Computed values

NiSbTe in P213 by r²SCAN+rVV10 => volume 20.9 Å³ per atom